DFT results

Q: What does r²SCAN+rVV10 give for Cs₃US₄ (cesium uranium sulfide) in P2/c?
A: The energy above hull is 0.0 meV/atom, the cohesive energy is 4.19 eV/atom, the density is 4.59 g/cm³ and the formation energy with spin-orbit coupling is -1.618 eV/atom.